Calculated properties

compound	symmetry	case	functional	remark	result
silicon-I	-	boron substitutional	HSE	-	total magnetic moment in charge state -1 0 Bohr magnetons
beta-Ga2O3	C2/m	Ga vacancy	HSE	v_Ga(+1) can rearrange into a lower defect; the host may rearrange around v_Ga(+1); v_Ga can rearrange into a lower defect	total magnetic moment in charge state +1 2 Bohr magnetons
ZnTe (zinc telluride)	No. 216	chlorine-on-tellurium substitution complexed with a vacancy on the tellurium sublattice	HSE	the host may rearrange around Cl_Te–v_Te(+1)	total magnetic moment in charge state +1 0 Bohr magnetons
cassiterite (tin dioxide)	-	niobium-on-tin substitution complexed with a vacancy on the oxygen sublattice	HSE	-	total magnetic moment in charge state +3 0 Bohr magnetons; total magnetic moment in charge state +1 0 Bohr magnetons
cubic diamond (carbon)	-	tin substitutional complexed with the hydrogen interstitial	HSE	-	total magnetic moment in charge state +1 0 Bohr magnetons; total magnetic moment in charge state 0 1 Bohr magnetons; total magnetic moment in charge state -1 0 Bohr magnetons
cubic gallium antimonide	-	zinc-on-gallium substitution complexed with a vacancy on the antimony sublattice	HSE	-	total magnetic moment in charge state +2 0 Bohr magnetons; total magnetic moment in charge state 0 0 Bohr magnetons
beta-silicon nitride	-	germanium-on-silicon substitution complexed with a phosphorus-on-silicon substitution	HSE	Ge_Si–P_Si(-3) has rearranged away from the named sites; some electrons of Ge_Si–P_Si(-3) may be the host's own	total magnetic moment in charge state -3 0 Bohr magnetons
o-hafnium oxide	No. 29	strontium-on-hafnium substitution complexed with a strontium-on-hafnium substitution	HSE	-	total magnetic moment in charge state 0 2 Bohr magnetons; total magnetic moment in charge state -1 1 Bohr magnetons; total magnetic moment in charge state -2 0 Bohr magnetons; total magnetic moment in charge state -4 0 Bohr magnetons
zincblende Si$_{0.5}$Ge$_{0.5}$	-	antimony-on-silicon substitution complexed with the oxygen interstitial, chemically ordered alloy	HSE	-	total magnetic moment in charge state +1 0 Bohr magnetons; total magnetic moment in charge state -1 0 Bohr magnetons
monoclinic zirconia	-	calcium-on-zirconium substitution	HSE	-	total magnetic moment in charge state -2 0 Bohr magnetons
zircon-type ZrSiO$_4$	-	vacancy on the oxygen sublattice	HSE	another spin is within 0.1 eV	total magnetic moment in charge state -2 0 Bohr magnetons
hexagonal gallium nitride	-	iron-on-gallium substitution complexed with the hydrogen interstitial	HSE	-	total magnetic moment in charge state +1 5 Bohr magnetons; total magnetic moment in charge state 0 4 Bohr magnetons